DFT results

When CoMnSe$_2$ (P-4m2, No. 115) is calculated with r2SCAN+U+rVV10 and HSE06, the frequency of the strongest IR mode is 188 cm-1, the integrated IR intensity (strongest peak) is 397 km/mol, the total IR intensity is 592 km/mol and the ω$_{LO}$,max is 256 cm-1. We ran DFT-r2SCAN on BaSr$_3$O$_4$ (Cmmm, No. 65) and found that its frequency of the strongest IR mode is 167 cm-1, its integrated IR intensity (strongest peak) is 1170 km/mol, its total IR intensity is 5299 km/mol and its ω$_{LO}$,max is 456 cm-1. When GeAsP (C2, No. 5) is calculated with r2SCAN+rVV10 and r2SCAN, the frequency of the strongest IR mode is 346 cm-1, the integrated IR intensity (strongest peak) is 63.0 km/mol, the total IR intensity is 239 km/mol and the ω$_{LO}$,max is 384 cm-1. We ran DFT-r2SCAN on CaZr(SO4)3 (R3c) and found that its frequency of the strongest IR mode is 945 cm-1, its integrated IR intensity (strongest peak) is 3416 km/mol, its total IR intensity is 17113 km/mol and its ω$_{LO}$,max is 1325 cm-1. When ZrP$_2$S$_6$ (Fdd2, No. 43) is calculated with r2SCAN+rVV10 and r2SCAN, the frequency of the strongest IR mode is 580 cm-1, the integrated IR intensity (strongest peak) is 638 km/mol, the total IR intensity is 3909 km/mol and the ω$_{LO}$,max is 618 cm-1. We ran DFT-r2SCAN on scandium orthovanadate (ScVO$_4$) (Cmcm, No. 63) and found that its frequency of the strongest IR mode is 673 cm-1, its integrated IR intensity (strongest peak) is 1711 km/mol, its total IR intensity is 7207 km/mol and its ω$_{LO}$,max is 1016 cm-1. When CrON (C2/m) is calculated with r2SCAN and PBEsol+U, the frequency of the strongest IR mode is 468 cm-1, the integrated IR intensity (strongest peak) is 706 km/mol, the total IR intensity is 1884 km/mol and the ω$_{LO}$,max is 644 cm-1. We ran r2SCAN+rVV10 and HSE06 on TlCu(CO$_3$)(OH) (P6$_3$/m, No. 176) and found that its frequency of the strongest IR mode is 1359 cm-1, its integrated IR intensity (strongest peak) is 1857 km/mol, its total IR intensity is 5166 km/mol and its ω$_{LO}$,max is 3765 cm-1.